1. ScTi3Ru6Si2 (Immm): r2SCAN cell volume V (24 atoms) 334.1 Å³
2. CdIn₂SiO₆ (P4/mmm): LDA cell volume 114.3 Å³, number of formula units Z 1